Calculated properties

We ran HSE06 + SOC on mobile holes (h⁺) in Mg2O4Pd in #74 and found that its S at carrier concentration 1e+18 cm⁻³ and T = 900 K is 789 μV K⁻¹, its S at carrier concentration 1e+19 cm⁻³ and T = 900 K is 590 μV K⁻¹, its S at carrier concentration 1e+20 cm⁻³ and T = 900 K is 392 μV K⁻¹ and its S at carrier concentration 1e+21 cm⁻³ and T = 900 K is 198 μV K⁻¹.